Calculated properties

Compound  Space group  Functional  Result
c-Na3PSe4  -  DFT (PBEsol)  cell volume 377.9 Å³; number of atoms in the cell 16
Na3Ni11Co3O28  P1, no. 1  r2SCAN+rVV10  cell volume 466.6 Å³; number of formula units Z 1
ordered FeSb0.5As1.5  Pm, no. 6  r2SCAN meta-GGA  cell volume (6 atoms) 103.1 Å³
BaIr8P4  I4/m, no. 87  PET-OMat-S (machine-learned potential)  cell volume (26 atoms) 438.3 Å³; volume per atom 16.86 Å³
RuPdAs  F-43m, no. 216  MS1  cell volume 186.8 Å³; number of formula units Z 4; volume per atom 15.57 Å³
NaErCl4  P2/c  MACE-MPA-0 (machine-learned potential)  cell volume 341.3 Å³; number of atoms in the cell 12
SrCo2Si  P63/mmc, no. 194  r2SCAN meta-GGA  cell volume (8 atoms) 155.4 Å³
TiMo3W2PtCu  Pm, no. 6  HSE06 hybrid DFT  cell volume 120.7 Å³; number of atoms in the cell 8
Si2GeSn  Cm  DFT-LDA  cell volume (24 atoms) 562.3 Å³
ordered Mo0.25W0.75Rh2  Pm, no. 6  DFT (PBEsol)  cell volume (12 atoms) 168.6 Å³
AuIn2AsS2  I-4m2, no. 119  MS2  cell volume 306.6 Å³; number of formula units Z 2
Mg4ZnTe5  R3m, no. 160  HSE06 hybrid DFT  cell volume (hexagonal axes) 983.5 Å³; number of formula units Z 3